At the r2SCAN with the coupling to phonons level, Ti4SiN2 in Cmcm shows an electronic specific heat coefficient γ calculated with r2SCAN of 11.50 mJ/(mol K²).
At the r2SCAN with the coupling to phonons level, ZrRu3C in Pm-3m shows an electronic specific heat coefficient γ calculated with r2SCAN of 3.84 mJ/(mol K²).
At the r2SCAN with the coupling to phonons level, La2Rh3PdGe4 in P-4m2 shows an electronic specific heat coefficient γ calculated with r2SCAN of 41.11 mJ/(mol K²).
At the r2SCAN with the coupling to phonons level, TaV2C in Cmcm shows an electronic specific heat coefficient γ calculated with r2SCAN of 7.16 mJ/(mol K²).